Simulation summary

WZrGe (Pnma, #62) by DFT (r2SCAN) -> zirconium electric field gradient (Vzz) 3.43 ×10²¹ V/m², zirconium electric field gradient (EFG) asymmetry parameter 0.42, Zr NQCC (absolute value) 14.6 MHz, maximum zirconium nuclear quadrupole resonance (NQR) frequency 4.24 MHz, tungsten electric field gradient (Vzz) -19.3 ×10²¹ V/m², tungsten electric field gradient (EFG) asymmetry parameter 0.37
In₂Au₈Y (C2/m, #12) by DFT (r2SCAN) -> yttrium electric field gradient (Vzz) -1.75 ×10²¹ V/m², yttrium electric field gradient (EFG) asymmetry parameter 0.28, indium electric field gradient (Vzz) 3.05 ×10²¹ V/m², indium electric field gradient (EFG) asymmetry parameter 0.05, In NQCC (absolute value) 57.0 MHz, maximum indium nuclear quadrupole resonance (NQR) frequency 9.50 MHz
Pt₂MnLa (R3̄m, #166) by DFT (r2SCAN) -> lanthanum electric field gradient (Vzz) -8.63 ×10²¹ V/m², lanthanum electric field gradient (EFG) asymmetry parameter 0.04, La NQCC (absolute value) 43.0 MHz, maximum lanthanum nuclear quadrupole resonance (NQR) frequency 9.21 MHz, manganese electric field gradient (Vzz) 6.82 ×10²¹ V/m², manganese electric field gradient (EFG) asymmetry parameter 0.09
Ag₃Li₄KF₁₂ (Im3̄, #204) by DFT (r2SCAN) -> potassium electric field gradient (Vzz) 0.00 ×10²¹ V/m², lithium electric field gradient (Vzz) 0.03 ×10²¹ V/m², silver electric field gradient (Vzz) -14.1 ×10²¹ V/m², silver electric field gradient (EFG) asymmetry parameter 0.07, fluorine electric field gradient (Vzz) 12.8 ×10²¹ V/m², fluorine electric field gradient (EFG) asymmetry parameter 0.18
Al₃Pd₄MgLa₂ (P4̄m2, #115) by DFT (r2SCAN) -> lanthanum electric field gradient (Vzz) -5.01 ×10²¹ V/m², lanthanum electric field gradient (EFG) asymmetry parameter 0.46, La NQCC (absolute value) 25.0 MHz, maximum lanthanum nuclear quadrupole resonance (NQR) frequency 5.23 MHz, magnesium electric field gradient (Vzz) 1.03 ×10²¹ V/m², magnesium electric field gradient (EFG) asymmetry parameter 0.00
C₁₂H₁₃IN₂O₄ (P2₁, #4) by r²SCAN+rVV10 -> iodine electric field gradient (Vzz) 105 ×10²¹ V/m², iodine electric field gradient (EFG) asymmetry parameter 0.03, I NQCC (absolute value) 1743 MHz, maximum iodine nuclear quadrupole resonance (NQR) frequency 523 MHz
Ga₃Pd₂Hf₂ (C2/m, #12) by DFT (r2SCAN) -> hafnium electric field gradient (Vzz) -1.89 ×10²¹ V/m², hafnium electric field gradient (EFG) asymmetry parameter 0.85, Hf NQCC (absolute value) 154 MHz, maximum hafnium nuclear quadrupole resonance (NQR) frequency 30.5 MHz, palladium electric field gradient (Vzz) -5.14 ×10²¹ V/m², palladium electric field gradient (EFG) asymmetry parameter 0.07
Pd2Au2In3 (Cmmm) by DFT (r2SCAN) -> palladium electric field gradient (Vzz) 2.04 ×10²¹ V/m², palladium electric field gradient (EFG) asymmetry parameter 0.27, Pd NQCC (absolute value) 32.6 MHz, maximum palladium nuclear quadrupole resonance (NQR) frequency 9.65 MHz
Al₃Zn₅Ca₂ (P4̄m2, #115) by DFT (r2SCAN) -> calcium electric field gradient (Vzz) 1.20 ×10²¹ V/m², calcium electric field gradient (EFG) asymmetry parameter 0.08, Ca NQCC (absolute value) 1.19 MHz, maximum calcium nuclear quadrupole resonance (NQR) frequency 0.254 MHz
Ti₄CSb₂N (P3̄m1, #164) by DFT (r2SCAN) -> nitrogen electric field gradient (Vzz) -0.54 ×10²¹ V/m², nitrogen electric field gradient (EFG) asymmetry parameter 0.00, N NQCC (absolute value) 0.266 MHz, maximum nitrogen nuclear quadrupole resonance (NQR) frequency 0.199 MHz
Pd2CuGe (Cmcm) by DFT (r2SCAN) -> palladium electric field gradient (Vzz) -3.78 ×10²¹ V/m², palladium electric field gradient (EFG) asymmetry parameter 0.59, Pd NQCC (absolute value) 60.3 MHz, maximum palladium nuclear quadrupole resonance (NQR) frequency 17.1 MHz, copper electric field gradient (Vzz) -2.40 ×10²¹ V/m², copper electric field gradient (EFG) asymmetry parameter 0.44
Ti6GeSi2 (P-62m) by DFT (r2SCAN) -> germanium electric field gradient (Vzz) -3.54 ×10²¹ V/m², germanium electric field gradient (EFG) asymmetry parameter 0.00, Ge NQCC (absolute value) 16.8 MHz, maximum germanium nuclear quadrupole resonance (NQR) frequency 2.79 MHz, silicon electric field gradient (Vzz) 3.36 ×10²¹ V/m², silicon electric field gradient (EFG) asymmetry parameter 0.00
V₂FeCuO₇ (C2, #5) by r²SCAN+U -> vanadium electric field gradient (Vzz) 4.91 ×10²¹ V/m², vanadium electric field gradient (EFG) asymmetry parameter 0.86, V NQCC (absolute value) 6.18 MHz, maximum vanadium nuclear quadrupole resonance (NQR) frequency 1.22 MHz
SnAl₂Y₂ (Cmmm, #65) by DFT (r2SCAN) -> yttrium electric field gradient (Vzz) -3.45 ×10²¹ V/m², yttrium electric field gradient (EFG) asymmetry parameter 0.32, aluminum electric field gradient (Vzz) -1.41 ×10²¹ V/m², aluminum electric field gradient (EFG) asymmetry parameter 0.85, Al NQCC (absolute value) 4.99 MHz, maximum aluminum nuclear quadrupole resonance (NQR) frequency 1.35 MHz
NiZr₃ (P4/mmm, #123) by DFT (r2SCAN) -> nickel electric field gradient (Vzz) -0.70 ×10²¹ V/m², nickel electric field gradient (EFG) asymmetry parameter 0.00, Ni NQCC (absolute value) 2.73 MHz, maximum nickel nuclear quadrupole resonance (NQR) frequency 1.37 MHz
MnBaSiSe₄ (P2₁/m, #11) by r²SCAN+rVV10 -> barium electric field gradient (Vzz) -3.14 ×10²¹ V/m², barium electric field gradient (EFG) asymmetry parameter 0.25, Ba NQCC (absolute value) 17.9 MHz, maximum barium nuclear quadrupole resonance (NQR) frequency 9.05 MHz, manganese electric field gradient (Vzz) -2.93 ×10²¹ V/m², manganese electric field gradient (EFG) asymmetry parameter 0.97
Ga₃Zn (P4/mmm, #123) by DFT (r2SCAN) -> zinc electric field gradient (Vzz) -3.76 ×10²¹ V/m², zinc electric field gradient (EFG) asymmetry parameter 0.00, Zn NQCC (absolute value) 11.1 MHz, maximum zinc nuclear quadrupole resonance (NQR) frequency 3.33 MHz
KSbF₆ (Ia3̄, #206) by DFT (r2SCAN) -> potassium electric field gradient (Vzz) 2.47 ×10²¹ V/m², potassium electric field gradient (EFG) asymmetry parameter 0.00, K NQCC (absolute value) 3.61 MHz, maximum potassium nuclear quadrupole resonance (NQR) frequency 1.80 MHz, antimony electric field gradient (Vzz) -0.87 ×10²¹ V/m², antimony electric field gradient (EFG) asymmetry parameter 0.00
orthorhombic perovskite TiMgO₃ by DFT (r2SCAN) -> magnesium electric field gradient (Vzz) -1.45 ×10²¹ V/m², magnesium electric field gradient (EFG) asymmetry parameter 0.53, Mg NQCC (absolute value) 6.96 MHz, maximum magnesium nuclear quadrupole resonance (NQR) frequency 1.99 MHz, titanium electric field gradient (Vzz) 2.10 ×10²¹ V/m², titanium electric field gradient (EFG) asymmetry parameter 0.31
Mn₉Ta₂Sc (R3̄m, #166) by DFT (r2SCAN) -> scandium electric field gradient (Vzz) -0.91 ×10²¹ V/m², scandium electric field gradient (EFG) asymmetry parameter 0.62, Sc NQCC (absolute value) 4.83 MHz, maximum scandium nuclear quadrupole resonance (NQR) frequency 0.993 MHz, tantalum electric field gradient (Vzz) -3.44 ×10²¹ V/m², tantalum electric field gradient (EFG) asymmetry parameter 0.71
Cr₄OF₁₁ (P2, #3) by r²SCAN+U -> oxygen electric field gradient (Vzz) -11.4 ×10²¹ V/m², oxygen electric field gradient (EFG) asymmetry parameter 0.95, O NQCC (absolute value) 7.03 MHz, maximum oxygen nuclear quadrupole resonance (NQR) frequency 1.88 MHz
Sc₂O₇Te₂ (C2/c, #15) by DFT (r2SCAN) -> scandium electric field gradient (Vzz) 3.43 ×10²¹ V/m², scandium electric field gradient (EFG) asymmetry parameter 0.07, Sc NQCC (absolute value) 18.3 MHz, maximum scandium nuclear quadrupole resonance (NQR) frequency 3.91 MHz, tellurium electric field gradient (Vzz) -48.0 ×10²¹ V/m², tellurium electric field gradient (EFG) asymmetry parameter 0.22
SnCrTe₄ (Imma, #74) by r²SCAN+rVV10 -> chromium electric field gradient (Vzz) -0.79 ×10²¹ V/m², chromium electric field gradient (EFG) asymmetry parameter 0.90, Cr NQCC (absolute value) 2.87 MHz, maximum chromium nuclear quadrupole resonance (NQR) frequency 1.61 MHz, tin electric field gradient (Vzz) -4.05 ×10²¹ V/m², tin electric field gradient (EFG) asymmetry parameter 0.48
CuAgRb₂Cl₄ (Fddd, #70) by r²SCAN+rVV10 -> copper electric field gradient (Vzz) 1.85 ×10²¹ V/m², copper electric field gradient (EFG) asymmetry parameter 0.34, Cu NQCC (absolute value) 9.86 MHz, maximum copper nuclear quadrupole resonance (NQR) frequency 5.02 MHz, chlorine electric field gradient (Vzz) 6.99 ×10²¹ V/m², chlorine electric field gradient (EFG) asymmetry parameter 0.89
HgSnCl4 (C2/c) by r²SCAN+rVV10 -> tin electric field gradient (Vzz) -9.36 ×10²¹ V/m², tin electric field gradient (EFG) asymmetry parameter 0.34
C₁₈H₂₂CuN₄O₈S₂ (P1̄, #2) by r²SCAN+rVV10 -> copper electric field gradient (Vzz) -2.68 ×10²¹ V/m², copper electric field gradient (EFG) asymmetry parameter 0.53, Cu NQCC (absolute value) 14.3 MHz, maximum copper nuclear quadrupole resonance (NQR) frequency 7.46 MHz, sulfur electric field gradient (Vzz) 0.78 ×10²¹ V/m², sulfur electric field gradient (EFG) asymmetry parameter 0.28
RbVO₂(SeO₄)·3H₂O (P2₁, #4) by DFT (r2SCAN) -> rubidium electric field gradient (Vzz) 3.04 ×10²¹ V/m², rubidium electric field gradient (EFG) asymmetry parameter 0.82, Rb NQCC (absolute value) 9.80 MHz, maximum rubidium nuclear quadrupole resonance (NQR) frequency 5.42 MHz, vanadium electric field gradient (Vzz) -7.10 ×10²¹ V/m², vanadium electric field gradient (EFG) asymmetry parameter 0.84
NaGaTeSe (Cc) by r²SCAN+rVV10 -> sodium electric field gradient (Vzz) 0.61 ×10²¹ V/m², sodium electric field gradient (EFG) asymmetry parameter 0.86, Na NQCC (absolute value) 1.54 MHz, maximum sodium nuclear quadrupole resonance (NQR) frequency 0.860 MHz, gallium electric field gradient (Vzz) 3.76 ×10²¹ V/m², gallium electric field gradient (EFG) asymmetry parameter 0.33
SnSr₂N (Cmcm, #63) by r²SCAN+rVV10 -> tin electric field gradient (Vzz) -11.2 ×10²¹ V/m², tin electric field gradient (EFG) asymmetry parameter 0.29, nitrogen electric field gradient (Vzz) -0.72 ×10²¹ V/m², nitrogen electric field gradient (EFG) asymmetry parameter 0.15, N NQCC (absolute value) 0.354 MHz, maximum nitrogen nuclear quadrupole resonance (NQR) frequency 0.279 MHz
HoDyO₂Te (P2₁/m, #11) by DFT (r2SCAN) -> tellurium electric field gradient (Vzz) 5.24 ×10²¹ V/m², tellurium electric field gradient (EFG) asymmetry parameter 0.69
MoN (P6₃/mmc, #194) by DFT (r2SCAN) -> nitrogen electric field gradient (Vzz) 0.29 ×10²¹ V/m², nitrogen electric field gradient (EFG) asymmetry parameter 0.00, N NQCC (absolute value) 0.143 MHz, maximum nitrogen nuclear quadrupole resonance (NQR) frequency 0.107 MHz
TaW2Mo5 (I4/mmm) by DFT (r2SCAN) -> tantalum electric field gradient (Vzz) 1.73 ×10²¹ V/m², tantalum electric field gradient (EFG) asymmetry parameter 0.00, Ta NQCC (absolute value) 133 MHz, maximum tantalum nuclear quadrupole resonance (NQR) frequency 28.5 MHz, tungsten electric field gradient (Vzz) -3.92 ×10²¹ V/m², tungsten electric field gradient (EFG) asymmetry parameter 0.39